Simulation summary

PET-OMAD-S (machine-learned potential) run on 6H-silicon carbide finished: unit cell volume = 124.2 Å³, number of atoms in the cell = 12